Within r2SCAN, B2 Ba3 O12 Ti3 (P-62m, No. 189) is found to have a powder d of 1.46 pm/V, a largest d with pump and harmonic polarised alike of 2.12 pm/V and a Miller ratio of 0.032 pm/V.